{"compound": "LaB2N3", "space_group": "P-62m, No. 189", "method": "r2SCAN", "cell volume (6 atoms) [Å³]": 68.94, "volume per atom [Å³]": 11.49}
{"compound": "Pb4ZnS2Se3", "space_group": "R-3m", "method": "HSE12s+SOC", "cell volume (hexagonal axes) [Å³]": 773.3, "number of atoms in the cell": 30, "volume per atom [Å³]": 25.78}
{"compound": "SrCaFeNbO6", "space_group": "F-43m, No. 216", "method": "r2SCAN+U", "cell volume (40 atoms) [Å³]": 494.8, "volume per atom [Å³]": 12.37}
{"compound": "Sr2NiAu", "space_group": "P63/mmc, No. 194", "method": "MACE-MPA-0 (machine-learned potential)", "cell volume (8 atoms) [Å³]": 261.1, "volume per atom [Å³]": 32.63}
{"compound": "Sn3SiO8", "space_group": "C2/m", "method": "PET-OMat-S+D3(BJ) (machine-learned potential)", "cell volume (24 atoms) [Å³]": 267.4}
{"compound": "Ga3AlN4", "space_group": "P3m1, No. 156", "method": "GFN1-xTB (tight binding)", "cell volume [Å³]": 102.5, "number of formula units Z": 1, "volume per atom [Å³]": 12.82}
{"compound": "TiRh4Be3", "space_group": "P4/mmm", "method": "r2SCAN", "cell volume (Z = 1) [Å³]": 92.96}
{"compound": "Ca2Al3Se6", "space_group": "C2/m, No. 12", "method": "SG4", "cell volume (Z = 2) [Å³]": 495.7}
{"compound": "Cu(BF4)2", "space_group": "C2/m", "method": "r2SCAN+U+rVV10", "cell volume (Z = 2) [Å³]": 246.6}
{"compound": "Sr2TiSnO6", "space_group": "P4/mmm", "method": "PBE", "cell volume [Å³]": 131.0, "number of formula units Z": 1, "volume per atom [Å³]": 13.10}
{"compound": "LuNiGa4", "space_group": "Cmcm, No. 63", "method": "r2SCAN", "cell volume (Z = 4) [Å³]": 391.0}
{"compound": "Ti4W2Al3C3", "space_group": "C2/c", "method": "r2SCAN", "cell volume (Z = 4) [Å³]": 643.7}
{"compound": "HoSe", "space_group": "I4/mmm, No. 139", "method": "PBEsol", "remark": "doubtful", "cell volume [Å³]": 95.09, "number of formula units Z": 2}
{"compound": "NaTmGeO4", "space_group": "Pnma, No. 62", "method": "r2SCAN", "cell volume [Å³]": 374.1, "number of atoms in the cell": 28, "volume per atom [Å³]": 13.36}
{"compound": "Sn4C3Ge", "space_group": "P-4m2, No. 115", "method": "r2SCAN", "cell volume [Å³]": 150.3, "number of formula units Z": 1}
{"compound": "ordered In0.5Ga0.5Se", "space_group": "R3m, No. 160", "method": "PBE+D3(BJ)", "cell volume (hexagonal axes) [Å³]": 320.7, "number of atoms in the cell": 12}
{"compound": "IrPd3", "space_group": "Pm-3m, No. 221", "method": "LDA", "cell volume (4 atoms) [Å³]": 56.05}
{"compound": "Sr2SiO4", "space_group": "P21/m", "method": "r2SCAN+rVV10", "cell volume (Z = 2) [Å³]": 203.5}
{"compound": "NiNbO4", "space_group": "C2/m", "method": "r2SCAN", "cell volume [Å³]": 286.2, "number of formula units Z": 4, "volume per atom [Å³]": 11.92}
{"compound": "CdClI", "space_group": "P21/m, No. 11", "method": "HSE06+D3", "cell volume (6 atoms) [Å³]": 196.0}
{"compound": "NiAl5", "space_group": "P4/mmm, No. 123", "method": "PBEsol", "cell volume [Å³]": 88.14, "number of formula units Z": 1}
{"compound": "CsCl-type CoFe", "method": "PBEsol", "cell volume [Å³]": 22.19, "number of atoms in the cell": 2, "volume per atom [Å³]": 11.09}
{"compound": "pyrochlore Y2Hf2O7", "space_group": "Fd-3m, No. 227", "method": "SCAN+rVV10", "cell volume (Z = 8) [Å³]": 1123}
{"compound": "HfSnS4", "space_group": "C2/m, No. 12", "method": "PBE+D3(BJ)", "cell volume (Z = 4) [Å³]": 533.9}